DFT results

With PBEsol+DMFT, we obtain for ZnRuGa (Pmmm) a linear specific heat coefficient γ of 3.837 mJ/(mol K²).
Calculations on Nb5Ta (C2/m, #12) with PBEsol+DMFT yield a linear specific heat coefficient γ of 21.918 mJ/(mol K²).
Calculations on Cr3Si (Pm-3n) with PBEsol+DMFT yield a linear specific heat coefficient γ of 7.700 mJ/(mol K²).
Calculations on V2FeRu (Pmma, #51) (2 + 2 superlattice) with PBEsol+DMFT yield a linear specific heat coefficient γ of 37.020 mJ/(mol K²).